Simulation summary

orthorhombic Nd2ZrSe5 (space group Pnma, No. 62)
functional: r2SCAN
electron effective mass along [010]: 0.44 m_e
electron effective mass along c: 0.89 m_e
electron m* (∥ a): 0.94 m_e

monoclinic Pd2CuGa8 (space group C2/m, No. 12)
functional: r2SCAN
L* value: 87
redness (a*): 0.00
b* (CIELAB color): 0.00
C*: 0.00

monoclinic La4SnSeS2 (space group P2/m, No. 10)
functional: r2SCAN+rVV10
elastic tensor component C46: 23.3 GPa

orthorhombic Fe14CoIr (space group Cmmm, No. 65)
functional: r2SCAN
ΔH_f: -0.08 eV/atom

monoclinic Sr2LaNbO6 (space group P21/c, No. 14), electrons in the conduction band
functional: r2SCAN + SOC
S at carrier concentration 1e+18 cm⁻³ and T = 300 K: -509 μV/K
S at carrier concentration 1e+19 cm⁻³ and T = 300 K: -315 μV/K
S at carrier concentration 1e+20 cm⁻³ and T = 300 K: -156 μV/K
S at carrier concentration 1e+21 cm⁻³ and T = 300 K: -95 μV/K

rhombohedral Sr2NiIrZn6 (space group R-3m, No. 166)
functional: r2SCAN
imaginary part of the interband dielectric function at 3 eV: 12
imaginary part of the interband dielectric function at 5 eV: 5.9

Pt(111) [Fm-3m]/PbF2(111) [Fm-3m]
functional: r2SCAN+rVV10 with HSE06 band edges
remark: this method failed a lab check: a barrier's change between two metals on one substrate
Schottky barrier height for electrons: 3.12 eV
Schottky barrier height for holes: 2.31 eV

La2H2TeSe (space group P-3m1)
functional: r2SCAN
ab-plane effective electron mass: 0.36 m_e
electron effective mass along c: 0.61 m_e

tetragonal Hf3Ru2Pt (space group P4/mmm, No. 123)
functional: r2SCAN
imaginary part of the interband dielectric function at 3 eV: 12
imaginary part of the interband dielectric function at 5 eV: 12

tetragonal ZrAuGa2 (space group P4/mmm, No. 123), 1.5 GPa
functional: r2SCAN
unit cell dimension a: 4.183 Å
unit cell dimension c: 3.944 Å
ρ: 10.29 g/cm^3
average nearest-neighbour interatomic distance: 2.875 Å
average of the 12 shortest interatomic distances from the Au site: 2.902 Å

Sr6SnO8 (space group Fm-3m), Li on Sr's site
functional: r2SCAN with HSE06 band edges
remark: further charges may be stable
0–0 transition energy for electron capture starting from charge state 0: 2.73 eV
d_FC (electron capture, initial charge state 0): 1.13 eV
mean phonon energy E_ph for capture of an electron by the 0 charge state: 44 meV
HR factor S, lower limit (e⁻ capture, charge state 0): 25.7
classical energy barrier to non-radiative electron capture by the defect in charge state 0: 0.57 eV
E_em (radiative e⁻ capture, initial charge 0): 1.60 eV

tetragonal Ca2PdZn3Al4 (space group P-4m2, No. 115)
functional: r2SCAN
volume-normalized absorption cross section of a small nanosphere in water (400–700 nm): 20 μm²/μm³
volume-normalized absorption cross section of a small nanosphere in water (700–1350 nm): 5.7 μm²/μm³

monoclinic Y2Ag2Al3 (space group C2/m, No. 12)
functional: r2SCAN
Re(ε) at 633 nm: -4.2
imaginary part of the dielectric constant at a wavelength of 633 nm: 17

hexagonal Zr6TiGa2 (space group P-62m, No. 189)
functional: r2SCAN
V/N: 21.1 A^3/atom

orthorhombic Al2O3 (space group Pbca, No. 61)
functional: r2SCAN
average Bader volume of Al: 3.2 Å3
average Bader volume of O: 11.9 Å3

Na2BaV2O7 (space group R32)
functional: r2SCAN
energy separation ΔE to the next valence band: 0.02 eV

CaCu5-type NdPt5, (10-10) surface, outermost layer half a layer of Pt, subsurface 2 Pt and, on the other side, outermost layer half a layer of Pt, subsurface NdPt
functional: r2SCAN
mean specific surface energy: 1.77 J/m2
isotropic part of the mean tensile surface stress: 1.9 N/m

ErSi on Si(001), with segregated Hf
functional: r2SCAN with HSE06 band edges
remark: this method failed its lab check; 4f levels left out
Schottky barrier height for electrons: 0.39 eV
Schottky barrier height for holes: 0.72 eV

P63mc CdS(11-20) on R-3m CaCN2(11-20)
functional: r2SCAN+rVV10
W_sep: 0.643 J/m2
minimum interfacial distance: 2.24 Å
interfacial dipole energy: 1.39 eV

hexagonal ScTc2Be9 (space group P63/mmc, No. 194)
functional: r2SCAN
imaginary part of the interband dielectric function at 0.5 eV: 73
imaginary part of the interband dielectric function at 0.75 eV: 36
imaginary part of the interband dielectric function at 1 eV: 34
imaginary part of the interband dielectric function at 1.25 eV: 33
imaginary part of the interband dielectric function at 1.5 eV: 33
imaginary part of the interband dielectric function at 2 eV: 25

GaSi2Se (space group P-3m1)
functional: HSE06
calculated E_g (direct): 1.66 eV

tetragonal Ti2Ni3 (space group I4/mmm, No. 139)
functional: PBEsol
V/N: 12.5 A^3/atom

orthorhombic Sr3CaAu6Ag2 (space group F222, No. 22), 0.5 GPa
functional: PBEsol
V/N: 23.9 A^3/atom

trigonal Pt4TiSSe9 (space group P3m1, No. 156)
functional: PBEsol+DMFT
long-time d-shell moment in the paramagnet (maximum over sites): 0.201 μ_B
max. instantaneous d moment: 1.444 μ_B
mass enhancement m*/m: 1.157